Calculated properties

Compound	Symmetry	Theory	Remark	Isotropically averaged linear thermal expansion coefficient (TEC) at 300 K [10⁻⁶/K]	experiment
β-Y2Si2O7	C2/m	DFT (r2SCAN)	doubtful: two programs disagree under PBEsol	1.255	linear thermal expansion coefficient 3.88 10⁻⁶/K (β, ceramic, 298 to 1373 K)